According to PET-OMat-S (machine-learned potential), Co$_5$Ir in P$\bar{6}$2m has a unit cell volume of 69.18 Å³ and a number of formula units Z of 1.